crystal; symmetry; functional; r2SCAN high-frequency relative permittivity
AgGaOS; P21/c, monoclinic; r²SCAN; 5.39
BeAlF5; C2/c; r²SCAN; 1.88
icosahedral boron arsenide (B6As); -; r²SCAN; 7.40
calcium tantalum nitride (CaTa2N4); Cmcm, orthorhombic; r²SCAN; 10.32